Calculated properties

| Formula | Symmetry | Case | Method | Remark | Formation enthalpy [eV per atom] | measured |
|---|---|---|---|---|---|---|
| Ta3W2 | I4/mmm | - | mBEEF | - | -0.09 | - |
| Sc4PdAl | F-43m | - | DFT (r2SCAN) | - | -0.51 | - |
| Cs2Hg3Br8 | C2/m | - | r2SCAN+rVV10 | - | -1.00 | - |
| LuSc5Au6Sb8 | I-4 | - | DFT (r2SCAN) | - | -0.70 | - |
| TaMn | R-3m | - | DFT (r2SCAN) | - | -0.07 | - |
| Ba3Sr2Ti5O15 | C2/m | - | LAK | - | -3.41 | - |
| ordered HfTe1.25S0.75 | Cm | - | optB88-vdW | doubtful: it includes the strain energy of another functional's geometry | -1.23 | - |
| WBeB | P63/mmc | - | DFT (r2SCAN) | - | -0.28 | - |
| Cs3Y3USe8 | R-3m | - | r2SCAN+rVV10 | - | -1.95 | - |
| InAl4P4As | R3m | - | DFT (PBEsol) | - | -0.46 | - |
| SrCu2S2 | I4/mmm | - | DFT (PBEsol) | - | -0.96 | - |
| BaLa2CuS5 | I4/mcm | - | DFT (r2SCAN) | - | -2.00 | - |
| WPtRu | P4/nmm | - | DFT (PBEsol) | - | -0.08 | - |
| Nb11Cr | Cmmm | - | PET-OMat-S (machine-learned potential) | - | 0.04 | - |
| Hf6CdAg5 | Cmm2 | - | DFT (PBEsol) | - | -0.13 | - |
| CrHfCN | Pmma | superlattice with a 2 + 2 repeat | DFT (PBEsol) | - | -0.79 | - |
| WAl3 | P4/mmm | - | hybrid DFT (HSE06) | - | 0.05 | - |
| LaAg4Zn | F-43m | - | DFT (r2SCAN) | - | -0.15 | - |
| CoAu5In2Bi2 | P3m1 | - | MACE-MPA-0 (machine-learned potential) | - | 0.01 | - |
| KSrCaBiO5 | Imm2 | - | DFT (PBEsol) | - | -1.99 | - |
| CdSn2As2 | R-3m | - | DFT (r2SCAN) | - | -0.08 | - |
| V3Mo2Fe | P4/mmm | - | DFT (r2SCAN) | - | -0.10 | - |
| BaRu2Ge2 | Fddd | - | hybrid DFT (HSE06) | doubtful: it includes the strain energy of another functional's geometry | -0.59 | - |
| osmium sesquisilicide (Os2Si3) | Pbcn | - | DFT (r2SCAN) | - | -0.45 | formation enthalpy = -49.5 kcal/mol (298 K) |